First-principles data

Task: estimate the r²SCAN result for U₄Ru₆Ir₇ [C2/m, monoclinic].
Answer: density 17.74 g/cm³, energy above competing phases 181 meV/atom, cohesive energy 6.83 eV/atom and states at Fermi level 0.78 per eV per atom

Q: What does r²SCAN give for BeAl3ThO3(BO3)3 [R32]?
A: The density is 4.85 g/cm³ and the cohesive energy is 6.72 eV/atom.

Task: estimate the r²SCAN+rVV10 result for rock-salt ZrN [Fm-3m].
Answer: density 7.29 g/cm³, cohesive energy 7.41 eV/atom and states at Fermi level 0.32 per eV per atom
As measured, it has a density of 7.09 g/cm³ (fcc) and a cohesive energy of 7.25 eV per atom (NaCl type).

Q: What does r²SCAN+U give for AgNiF6 [P-1]?
A: The density is 4.85 g/cm³ and the energy above competing phases is 25 meV/atom.